When ClF2Mo (space group I4_1/amd, tetragonal) is calculated with r²SCAN+U, the energy change from FM to the most stable non-FM ordering is -33 meV per magnetic atom.